First-principles data

C₂₄H₂₂Cl₆N₆O₄Zn (#5) | r2SCAN+rVV10 | Zn–Cl nearest-neighbor distance: 2.26 Å
C₄H₁₂N₁₈O₄Zn (#14) | r2SCAN+rVV10 | O–H nearest-neighbor distance: 0.97 Å | N–H nearest-neighbor distance: 1.05 Å | nearest-neighbour spacing d(N–N): 1.28 Å | C–N nearest-neighbor distance: 1.33 Å | Zn–N nearest-neighbor distance: 2.08 Å
Na2Ni(SO4)2·4H2O (P21/c) | r2SCAN+U | H–O nearest-neighbor distance: 0.98 Å | S–O nearest-neighbor distance: 1.47 Å | Ni–O nearest-neighbor distance: 2.05 Å | Na–O nearest-neighbor distance: 2.35 Å
AgVF6 (R-3) | r2SCAN | V–F nearest-neighbor distance: 1.79 Å | Ag–F nearest-neighbor distance: 2.37 Å
C₆H₁₂ClNO₂ (#4) | r2SCAN+rVV10 | H–O nearest-neighbor distance: 1.01 Å | H–N nearest-neighbor distance: 1.03 Å | C–H nearest-neighbor distance: 1.09 Å | C–O nearest-neighbor distance: 1.22 Å | H–Cl nearest-neighbor distance: 1.96 Å
SrUS₂F (#129) | r2SCAN | Sr–F nearest-neighbor distance: 2.47 Å | U–S nearest-neighbor distance: 2.57 Å
Mg6Ag5Ga (Cmmm) | r2SCAN | Mg–Ag nearest-neighbor distance: 2.84 Å | Mg–Ga nearest-neighbor distance: 2.86 Å
Sr₁₆Ti₈O₃₁ (#2) | r2SCAN+U | Ti–O nearest-neighbor distance: 1.86 Å | Sr–O nearest-neighbor distance: 2.46 Å